{"compound": "melt-quenched amorphous Al–Ca–O–N (37 at.% Al, 9.3 at.% Ca, 31.7 at.% O and 22 at.% N)", "method": "r²SCAN+rVV10", "remark": "a learned potential made the glass", "clamped-ion relative permittivity": 3.49, "ε_static": 11.0}
{"compound": "amorphous Sn70Zn30 oxide", "method": "r²SCAN+rVV10", "remark": "a learned potential made the glass", "clamped-ion relative permittivity": 4.28, "ε_static": 14.1}
{"compound": "melt-quenched amorphous Hf₁₇.₁Nb₁₄O₆₉", "method": "r²SCAN+rVV10", "remark": "a learned potential made the glass", "clamped-ion relative permittivity": 4.58, "ε_static": 23.7}
{"compound": "melt-quenched amorphous In₂₄.₂Zn₁₉.₈O₅₆", "method": "r²SCAN+rVV10", "remark": "a learned potential made the glass", "clamped-ion relative permittivity": 4.53, "ε_static": 15.0}
{"compound": "melt-quenched amorphous Hf₂₉.₄Lu₃.₁Sr₂.₁O₆₅.₅", "method": "r²SCAN+rVV10", "remark": "a learned potential made the glass", "clamped-ion relative permittivity": 4.23, "ε_static": 19.4}
{"compound": "melt-quenched amorphous Ta₂₀.₄Al₈.₅Ti₂.₅O₆₈.₇", "method": "r²SCAN+rVV10", "remark": "a learned potential made the glass", "clamped-ion relative permittivity": 4.01, "ε_static": 15.2}
{"compound": "melt-quenched amorphous GeSeS (atomic ratio Ge:Se:S = 13:56:31)", "method": "r²SCAN+rVV10", "remark": "a learned potential made the glass", "clamped-ion relative permittivity": 5.82, "ε_static": 7.10}
{"compound": "melt-quenched amorphous Zr₂₀.₈La₁₅.₁O₆₄.₂", "method": "r²SCAN+rVV10", "remark": "a learned potential made the glass", "clamped-ion relative permittivity": 4.46, "ε_static": 25.0}
{"compound": "melt-quenched amorphous Al₁₉.₃Hf₁₁.₄Ta₅O₆₄.₃", "method": "r²SCAN+rVV10", "remark": "a learned potential made the glass", "clamped-ion relative permittivity": 3.61, "ε_static": 14.0}
{"compound": "melt-quenched amorphous In₁₈.₃Zn₁₃Ge₉.₄O₅₉.₃", "method": "r²SCAN+rVV10", "remark": "a learned potential made the glass", "clamped-ion relative permittivity": 4.00, "ε_static": 13.1}
{"compound": "melt-quenched amorphous Si–Al–Hf–O–N (15.2 at.% Si, 11.8 at.% Al, 11 at.% Hf, 45.9 at.% O and 16.1 at.% N)", "method": "r²SCAN+rVV10", "remark": "a learned potential made the glass", "clamped-ion relative permittivity": 3.42, "ε_static": 10.1}
{"compound": "melt-quenched amorphous Al₁₁.₄Ti₈.₈B₈.₄Si₈.₁O₆₃.₄", "method": "r²SCAN+rVV10", "remark": "a learned potential made the glass", "clamped-ion relative permittivity": 2.90, "ε_static": 7.38}